A15 V3Ir (Pm-3n) by PBEsol → volume of the unit cell 105.8 Å³, number of formula units Z 2
cubic CeN (Fm-3m) by revPBE+D3 → volume of the unit cell 124.9 Å³, number of atoms in the cell 8, volume per atom 15.61 Å³
hexagonal CaAg2Al3 (P6/mmm) by PBEsol → volume of the unit cell (Z = 1) 113.3 Å³
Co2Ni2AsP3 (Pmm2) by PET-OMat-S (machine-learned potential) → volume of the unit cell 101.5 Å³, number of formula units Z 1
hexagonal ScZrCSe (P-6m2) by r2SCAN → volume of the unit cell 131.3 Å³, number of formula units Z 2
cubic Zr2RuSb2 (F-43m) by r2SCAN → volume of the unit cell 1855 Å³, number of atoms in the cell 80, volume per atom 23.19 Å³
orthorhombic V3Ag (Cmmm) by vdW-DF3-opt1 → volume of the unit cell 111.9 Å³, number of atoms in the cell 8, volume per atom 13.98 Å³
tetragonal La2NbIr4Si3 (P-4m2) by r2SCAN → volume of the unit cell (10 atoms) 182.6 Å³, volume per atom 18.26 Å³
Sr2La2Sb3 (Fdd2) by r2SCAN → volume of the unit cell (56 atoms) 1922 Å³
orthorhombic BaRhO3 (Cmcm) by r2SCAN → volume of the unit cell 266.4 Å³, number of atoms in the cell 20, volume per atom 13.32 Å³
orthorhombic K2HfSe3 (Cmc21) by r2SCAN+rVV10 → volume of the unit cell 757.9 Å³, number of atoms in the cell 24
AgSn (Cmcm) by PBEsol → volume of the unit cell (Z = 4) 171.0 Å³
rhombohedral TaSiC2 (R3m) by r2SCAN → volume of the unit cell (hexagonal axes) 147.1 Å³, number of formula units Z 3
tetragonal AlNb (P4/mmm) by PBE → volume of the unit cell 33.68 Å³, number of atoms in the cell 2
Y5Sc3In4N12 (I-4m2) by r2SCAN+rVV10 → volume of the unit cell (Z = 2) 631.3 Å³
Sn2SSe (Pmc21) by LDA → volume of the unit cell 195.5 Å³, number of formula units Z 2
hexagonal GaAl2N3 (P63mc) by PET-MAD-S 1.6 (machine-learned potential) → volume of the unit cell (12 atoms) 128.9 Å³, volume per atom 10.74 Å³
monoclinic AgSbSe3 (C2/m) by r2SCAN → volume of the unit cell 549.9 Å³, number of atoms in the cell 20
orthorhombic Hf3TiIn (Cmcm) by r2SCAN → volume of the unit cell 419.7 Å³, number of formula units Z 4
rhombohedral Ag2HfO3 (R3) by r2SCAN → volume of the unit cell (hexagonal axes, 36 atoms) 523.4 Å³
V6Pd2CuAu (Amm2) by SevenNet-0 (machine-learned potential) → volume of the unit cell 277.7 Å³, number of atoms in the cell 20
cubic Fr2TlLaI6 (Fm-3m) by r2SCAN+rVV10 → volume of the unit cell 2116 Å³, number of atoms in the cell 40
NbOCl3·H2O (P1) by r2SCAN → volume of the unit cell (16 atoms) 316.2 Å³
cubic AgCu2Bi (F-43m) by PET-OMat-S (machine-learned potential) → volume of the unit cell (Z = 4) 290.4 Å³, volume per atom 18.15 Å³
Hf3NbAlSi3 (Pm) by PET-OMAD-S (machine-learned potential) → volume of the unit cell (Z = 1) 134.0 Å³, volume per atom 16.75 Å³
MgTi2B6 (P6/mmm) by MS-B86bl → volume of the unit cell (Z = 1) 80.02 Å³
La2ZrTi4N8 (I4/mmm) by r2SCAN → volume of the unit cell 378.6 Å³, number of formula units Z 2
tetragonal Cd5In2Te8 (I-4m2) by r2SCAN → volume of the unit cell (Z = 2) 1070 Å³, volume per atom 35.68 Å³
trigonal InGeTe3 (P-31m) by r2SCAN → volume of the unit cell 335.5 Å³, number of atoms in the cell 10
trigonal Ir2CoNiSi2 (P3m1) by PBEsol → volume of the unit cell (Z = 2) 143.9 Å³
monoclinic AgZnInSe3 (Cm) by MACE-MPA-0+D3(BJ) (machine-learned potential) → volume of the unit cell 312.0 Å³, number of formula units Z 2, volume per atom 26.00 Å³
tetragonal BaAgC2 (P4/mmm) by WC → volume of the unit cell (Z = 1) 75.84 Å³, volume per atom 18.96 Å³